Nb-doped WS₂ (10^15.6 cm⁻³) grown at 900 °C with an anion share of 0; VASP (PBEsol) (remark: an upper limit); log10 of the compensating charge per cm³: 12
Si:Ga ([Ga] = 10^17.2 cm⁻³) grown at 450 °C; VASP (PBEsol) (remark: an upper limit); log10 of the compensating charge per cm³: 12
GeSi:Ga (5% Si, N_Ga = 10^19.9 cm⁻³, T_growth = 700 °C); our DFT code (r²SCAN) (remark: an upper limit); log10 of the compensating charge per cm³: 12
Ge, doped with 10^20.2 cm⁻³ Ga, grown at 600 °C; our DFT code (r²SCAN) (remark: an upper limit); log10 of the compensating charge per cm³: 12
cubic AlN doped with magnesium to a concentration of 10^16 cm⁻³ and annealed at 800 °C after growth at 1100 °C, anion share 0.8 and a hydrogen pressure of 10^−1 bar; our DFT code (r²SCAN) (remark: hydrogen from H2 or its compound with the anion, whichever gives it the lower chemical potential; an upper limit); log10 of the compensating charge per cm³: 12
Be-doped (10^16.87 cm⁻³) GaAs alloyed with 5% GaP and grown at 720 °C with an anion share of 0.4; our DFT code (r²SCAN) (remark: an upper limit); log10 of the compensating charge per cm³: 12
AlSb–GaSb alloy (4% GaSb) doped with Zn to 10^18.5 cm⁻³, grown at 450 °C, anion share 0.5 and a hydrogen partial pressure of 10^−3 bar, with a post-growth anneal at 350 °C; VASP (PBEsol) (remark: an upper limit); log10 of the compensating charge per cm³: 12
nitrogen-doped ZnTe with a dopant concentration of 10^17.5 cm⁻³, grown at 320 °C with anion share 0 and a hydrogen partial pressure of 10^0 bar; VASP (PBEsol) (remark: an upper limit); log10 of the compensating charge per cm³: 12
Na-doped SnO (10^16.3 cm⁻³) grown at 400 °C with an anion share of 1; VASP (PBEsol with hybrid band edges) (remark: an upper limit); log10 of the compensating charge per cm³: 12
CuGaS2 with 40% CuAlS2, doped with 10^17.2 cm⁻³ Zn, grown at 600 °C with anion share 1 and copper share 1; our DFT code (r²SCAN); log10 of the compensating charge per cm³: 14.62; supersaturation: -0.676 eV
4H-SiC, doped with 10^17.4 cm⁻³ Be, grown at 1525 °C with anion share 1 and 10^0 bar of hydrogen; our DFT code (r²SCAN) (remark: hydrogen from H2 or its compound with the anion, whichever gives it the lower chemical potential); log10 of the compensating charge per cm³: 14.38; supersaturation: 0.0460 eV
Nb-doped MoS₂ (10^19 cm⁻³) grown at 475 °C with an anion share of 0.1; HSE06 defect energies with mass action (remark: an upper limit); log10 of the compensating charge per cm³: 12
BAs–BP alloy (40% BP) doped with Be to 10^17.3 cm⁻³, grown at 900 °C, anion share 0.5 and a hydrogen partial pressure of 10^−1 bar, with a post-growth anneal at 700 °C; VASP (PBEsol with hybrid band edges) (remark: an upper limit); log10 of the compensating charge per cm³: 12
4H polytype of SiC containing 10^17 Ga dopant atoms/cm³ after growth at 1425 °C with anion share 0.8; our DFT code (r²SCAN) (remark: an upper limit); log10 of the compensating charge per cm³: 12